DFT results

[r2SCAN+rVV10] amorphous 39.5HfO₂-18.5Y₂O₃-33.1ZrO₂-8.9Al₂O₃ (mol%) (remark: a learned potential made the glass; this method failed its lab check; its conductivities tend to be low): Allen–Feldman (AF) thermal conductivity at T = 300 K = 0.883 W m-1 K-1, α(300 K) = 0.359 mm²/s
[r2SCAN+rVV10] Ba4InBi8 in Pmm2: free-carrier plasma frequency = 3.67 eV, rms band velocity at the Fermi level = 7.38 ×10⁵ m/s, figure of merit ρ0λ = 30.1 ×10⁻¹⁶ Ω m², smallest intraband plasma frequency = 1.25 eV, highest plasma frequency ωp in any direction = 4.61 eV, ρ0λ along the best axis = 21.7 ×10⁻¹⁶ Ω m²
[r²SCAN] InAu₅Ag₄ in P4/mmm: total DOS at the Fermi energy calculated with SOC = 0.33 per eV per atom
[r²SCAN] Ir₄CrV₃ in Cmmm: ε2^inter(3 eV) = 32, ε2^inter(5 eV) = 11
[r2SCAN+rVV10 with HSE06 band edges] perovskite YCrO₃(110)/rhombohedral ZnPdF₆(01-12) interface: valence band offset (film relative to the substrate) = 1.73 eV, conduction band offset (film relative to the substrate) = 2.26 eV
[r²SCAN] AuTi₃C in P2₁/m: closest Ti–C contact distance = 2.08 Å, closest Ti–Au contact distance = 2.75 Å
[r2SCAN with HSE06 band edges] Sr2BiV3O11 in P-1, interstitial H, in the growth that favours it most: defect formation energy at mid-gap = 0.42 eV
[r²SCAN] PtCuAsO₆ in P-31c: ρ = 7.82 g cm⁻³
[r²SCAN] SrLa5Mg6 in Immm: free-carrier plasma frequency = 2.35 eV, rms band velocity at the Fermi level = 2.71 ×10⁵ m/s, figure of merit ρ0λ = 27.1 ×10⁻¹⁶ Ω m², smallest intraband plasma frequency = 2.23 eV, highest plasma frequency ωp in any direction = 2.51 eV, ρ0λ along the best axis = 22.7 ×10⁻¹⁶ Ω m²
[r2SCAN+rVV10] Sr2Ni2Cu in R-3m: monolayer thickness excluding van der Waals radii = 4.74 Å, single-layer strain on separation from the parent crystal = 0.4 %, bulk layer spacing d = 8.85 Å, closest atomic contact between neighboring layers = 4.03 Å
[r2SCAN+rVV10 with HSE06 band edges] orthorhombic Ag₂BaSnS₄(001)/cubic InSb(110) interface: valence band offset (film relative to the substrate) = -0.37 eV, conduction band offset (film relative to the substrate) = 0.86 eV
[PET-OMat-S (machine-learned potential)] GaCrB₂O₆ in R-3, +2.25% [0001] uniaxial strain: strain energy per atom = 2.537 meV/atom, uniaxial stress σ (positive in tension) = 3.917 GPa
[r²SCAN] NiLaGe₃ in I4mm: closest Ni–Ge contact distance = 2.35 Å, closest La–Ge contact distance = 3.21 Å
[r²SCAN] Ga3Si6P3N16 in P1: formation enthalpy = -0.91 eV/atom
[HSE] UCs₂S₂F₂ in C2/m: calculated bandgap = 3.10 eV
[HSE] Al₃CuP₂Se₂ in P-4m2, (001) facet, top layer a half layer of Cu, then Se, from the bulk band edges: surface ionization potential = 5.42 eV
[SevenNet-0 (machine-learned potential)] Nb2Ni in I4/mcm, (100) surface, 6.2 Å film: surface energy per unit area = 2.28 J m⁻²
[r²SCAN] In₂TiO₅ (indium titanate) in Pnma: phonon free energy at 50 K = 65 meV/atom, phonon free energy at 100 K = 63 meV/atom, phonon free energy at 200 K = 54 meV/atom, phonon free energy at 298 K = 37 meV/atom, phonon free energy at 600 K = -50 meV/atom, phonon free energy at 1000 K = -222 meV/atom
[r2SCAN+rVV10] Cs₉AsTe₃ in Pm-3m: formation enthalpy = -1.00 eV/atom
[r²SCAN] GaCoY₂ in Amm2: volume-normalised absorption cross-section of a small spherical particle in water over 400–700 nm = 23 μm²/μm³, volume-normalised absorption cross-section of a small spherical particle in water over 700–1350 nm = 5.9 μm²/μm³
[HSE] baddeleyite-type hafnium dioxide, magnesium–zirconium complex (Mg_Hf–Zr_Hf) (remark: the host may rearrange around Mg_Hf–Zr_Hf(+1); a lower state of Mg_Hf–Zr_Hf(+1) may be missing): total magnetisation (charge state +1) = 1 Bohr magnetons
[r²SCAN] Sn_Si substitutional impurity at the Ti₅Si₃(10-11)∥Si(001) interface, 1.69 × 10¹⁴ atoms per square centimeter (remark: another sort of site lies lower; an idealized interface; this method failed its lab check): electron Schottky barrier height = 0.10 eV, p-type Schottky barrier height = 0.68 eV
[r2SCAN+rVV10] hexagonal Co(0001)/hexagonal Pd₂Si(0001) interface: W_sep = 3.40 J m⁻², shortest distance across the interface = 2.52 Å, CPD = 0.603 eV
[PET-MAD-S 1.6+D3(BJ) (machine-learned potential)] Se (elemental selenium) in C2/m: lowest optical-branch frequency at the BZ center (negative for an imaginary mode) = -85.53 cm^-1
[r2SCAN+U+rVV10] Rb2InCrBr6 in Fm-3m: energy separation to the next valence band of the same spin = 1.05 eV
[r²SCAN] Al₃Ru₂ in I4/mmm, (001) facet: surface energy per unit area = 1.34 J m⁻²
[r²SCAN] Mn₃V₂ in I4/mmm: G = 79.9 GPa, elastic modulus = 188 GPa, transverse contraction ratio = 0.18, ρ = 6.45 g cm⁻³, bulk modulus = 96.5 GPa, A^U = 0.12
[r²SCAN] SrIn2 in P63/mmc: ε2^inter(3 eV) = 13, ε2^inter(5 eV) = 3.3
[r²SCAN] MoTiZn₂N₄ in Pm: mean atomic volume = 10.7 Å3/atom
[r²SCAN] Bi₂Zr₇ in P-62m: G = 37.7 GPa, elastic modulus = 99.9 GPa, transverse contraction ratio = 0.32, ρ = 8.20 g cm⁻³, bulk modulus = 92.5 GPa, A^U = 0.78
[HSE] Rb2Pt3Se4 in Fmmm, Cl substituting for Se, 25% Cl: calculated largest gap near EF = 0.757 eV, calculated occupied-unoccupied gap = 0.000 eV
[r2SCAN+rVV10] orthorhombic Sb₂Se₃(100)/rhombohedral Ba₃As₂O₈(01-12) interface: W_sep = 0.38 J m⁻², shortest distance across the interface = 2.30 Å, interface dipole potential step ΔV = 1.06 eV